{"formula": "YInSe₂", "sg": "R3̄m", "xc": "r2SCAN+rVV10", "unit cell volume (hexagonal axes) [Å³]": 336.2, "number of atoms in the cell": 12}
{"formula": "rock-salt ScN", "xc": "DFT (PBE)", "unit cell volume [Å³]": 91.59, "number of atoms in the cell": 8}